Computed values

hexagonal W$_2$Mn$_3$Si (tungsten manganese silicide) (P6$_3$/mmc, #194) by r2SCAN → unit-cell volume 152.2 Å³, number of formula units Z 2, volume per atom 12.68 Å³
cubic Mn-Pb compound Mn$_3$Pb (Pm-3m, #221) by SevenNet-0 (machine-learned potential) (remark: not the ground state) → unit-cell volume (4 atoms) 66.62 Å³
Na5Al2P (P-6m2) by LAK → unit-cell volume 182.6 Å³, number of atoms in the cell 8
Mg3Si4H4Br6 (P-3m1) by r2SCAN+rVV10 → unit-cell volume (17 atoms) 371.3 Å³
orthorhombic SrY$_3$Si$_4$ (strontium yttrium silicide) (Pmmn, #59) by r2SCAN → unit-cell volume 369.3 Å³, number of formula units Z 2
trigonal Bi$_2$Ge$_2$S$_5$ (P-3m1, #164) by r2SCAN+D4 → unit-cell volume (9 atoms) 212.8 Å³
AgAl3 (P2/c) by PBEsol → unit-cell volume 130.5 Å³, number of formula units Z 2
trigonal Co-Cu-In compound CoCu$_7$In$_4$ (P-3m1, #164) by PBEsol → unit-cell volume 170.2 Å³, number of formula units Z 1
rhombohedral Y-Cu-Au-Zn compound Y$_4$Cu$_2$AuZn (R-3m, #166) by r2SCAN → unit-cell volume (hexagonal axes, Z = 3) 524.4 Å³
orthorhombic BiNi$_2$ScO$_6$ (bismuth nickel scandium oxide) (Pmc2$_1$, #26) by r2SCAN+U → unit-cell volume (20 atoms) 211.2 Å³
monoclinic TiPtNi$_2$Si$_4$ (titanium platinum nickel silicide) (Pm, #6) by r2SCAN → unit-cell volume (Z = 1) 112.4 Å³
cubic ordered CdSe$_{0.5}$S$_{0.5}$ (F-43m, #216) by PBE → unit-cell volume (64 atoms) 1786 Å³, volume per atom 27.91 Å³